At the at 0 K, r2SCAN level, In3PS3 (space group Pmn21) shows a largest clamped Pockels coefficient r of 6.95 pm/V, a largest clamped n³r over the permittivity along the field of 7.57 pm/V and a clamped n³r in the best direction of 107.9 pm/V.